First-principles data

Sr8RhPdAu2 [P2/m] was studied in r2SCAN, where its nearest-neighbour bond length d(Sr–Rh) equals 2.96 Å, its nearest-neighbour bond length d(Sr–Pd) equals 3.03 Å and its nearest-neighbour bond length d(Sr–Au) equals 3.12 Å. Ta5Nb2Te [P4/nmm] was studied in r2SCAN, where its net spin moment equals 0.00 μ_B/atom. Within r2SCAN, V4Al23 [P63/mmc] is found to have a phonon contribution to the Helmholtz free energy (T = 50 K) of 47 meV/atom, a phonon contribution to the Helmholtz free energy (T = 100 K) of 45 meV/atom, a phonon contribution to the Helmholtz free energy (T = 200 K) of 35 meV/atom, a phonon contribution to the Helmholtz free energy (T = 298 K) of 15 meV/atom, a phonon contribution to the Helmholtz free energy (T = 600 K) of -85 meV/atom and a phonon contribution to the Helmholtz free energy (T = 1000 K) of -277 meV/atom. Within r2SCAN with HSE06 band edges, a crystalline TaWC2 electrode on a-Al2O3, interfacial oxygen 4.5 nm⁻² (remark: a learned potential made the glass; doubtful) is found to have a p-type Schottky barrier height of 4.176 eV. Within PBEsol, gamma′-TiNi3 (remark: doubtful: the average over energy may be far from the value at the Fermi level itself, and can even change the other way) is found to have a density of states within about 0.2 eV of the Fermi energy of 0.493 states/eV per atom. Ga2TaO3 [P21/c] was studied in r2SCAN, where its calculated density equals 7.54 g/cm3, its E_compound − E_competing phases equals 104 meV/atom, its cohesive energy equals 5.69 eV atom⁻¹ and its DOS at the Fermi level equals 0.13 per eV per atom. Na incorporated on the Hf sublattice (site 3 of 3) in Hf5TaC4N2 [P-3m1] (1 out of 15) was studied in MS1, where its density of states within about 0.4 eV of the Fermi energy equals 0.182 states/eV per atom. Within r2SCAN with HSE06 band edges, Be incorporated on the B sublattice in K7BaY2B15O30 [R32] (on the 9d position, fractional coordinates 0.75, 0, 0) (remark: further charges may be stable) is found to have a no-phonon line energy for electron trapping by the defect in charge state 0 of 3.75 eV, a relaxation energy E_rel (electron capture, initial charge 0) of 1.94 eV, an average vibrational quantum for electron capture by a centre of charge 0 of 89 meV, a lower limit of the Huang-Rhys parameter for electron capture at q = 0 of 21.9, a configuration-coordinate crossing-point barrier for electron capture by the 0 charge state of 0.43 eV and a peak emission energy E_em for electron capture at charge 0 (if radiative) of 1.82 eV. Within r2SCAN+rVV10 with HSE06 band edges, F on O's site in Rb5LiO2Te [P4/mmm] (remark: further charges may be stable) is found to have a (+/0) donor level below the conduction band of 0.10 eV. Within r2SCAN, MgAlNbWN4 [P3m1] is found to have a calculated density of 7.79 g/cm3, an E_compound − E_competing phases of 94 meV/atom, a cohesive energy of 6.04 eV atom⁻¹ and a DOS at the Fermi level of 0.03 per eV per atom. BaCoAm2S5 [I4/mcm] was studied in r2SCAN, where its formation energy from the elements equals -1.77 eV atom⁻¹. Within r2SCAN, the (11-20) facet of HgZn2S2Se [R3m] (slab thickness = 5.9 Å) is found to have a valence band maximum below the vacuum level of 6.09 eV. Ti3C [Pnma] was studied in HISS, where its calculated energy gap equals 0.00 eV. Ti2ZrSe4Te2 [P-3m1] was studied in rev-vdW-DF2, where its calculated energy gap equals 0.00 eV. a-Te72Ge17Sb11 was studied in r2SCAN+rVV10 (remark: a learned potential made the glass), where its c_v (harmonic, 500 K) equals 0.210 J g⁻¹ K⁻¹ and its c_v (harmonic, 600 K) equals 0.211 J g⁻¹ K⁻¹. CaCd2As2 [P-3m1] was studied in r2SCAN, where its shear modulus G equals 32.8 GPa, its Young's modulus (Y) equals 82.2 GPa, its Poisson's ratio equals 0.25, its calculated density equals 5.69 g/cm3, its incompressibility K equals 55.0 GPa and its universal anisotropy index (5G_V/G_R + K_V/K_R − 6) equals 0.09. Experiment gives CaCd2As2 (P-3m1) a density of 5.74 g/cm³ (CaAl2Si2 type, X-ray density, X-ray diffraction).